First-principles data

## ZrSn2O4 (space group I4/mmm, No. 139)
r2SCAN+rVV10 results
conventional cell volume (14 atoms): 200.1 Å³